Simulation summary

CaSn₃Zn₂O₆ (Cmm2) was studied in rev-vdW-DF2, where its volume of the unit cell equals 423.2 Å³, its number of formula units Z equals 2 and its volume per atom equals 17.63 Å³. Within GGA-PBEsol, TaNbW2As8 (Cm) is found to have a volume of the unit cell of 412.9 Å³, a number of formula units Z of 2 and a volume per atom of 17.20 Å³. Sc₂Se₂Te (R-3m) was studied in LDA, where its volume of the unit cell (hexagonal axes, 15 atoms) equals 372.0 Å³. ScGe (scandium monogermanide) (Cmcm) was studied in LDA, where its volume of the unit cell equals 144.1 Å³ and its number of formula units Z equals 4. Within r²SCAN, Cd₃Zn₂S₂Se₃ (R3m) is found to have a volume of the unit cell (hexagonal axes) of 748.3 Å³ and a number of atoms in the cell of 30. Within r2SCAN+U, Na₃CuFe₃O₈ (R-3m) is found to have a volume of the unit cell (hexagonal axes, Z = 3) of 496.8 Å³. Within r²SCAN, Rh₃Zn (Pm-3n) is found to have a volume of the unit cell (8 atoms) of 113.4 Å³ and a volume per atom of 14.17 Å³. CdHg₂S₃ (I-4m2) was studied in r²SCAN, where its volume of the unit cell equals 309.8 Å³ and its number of atoms in the cell equals 12.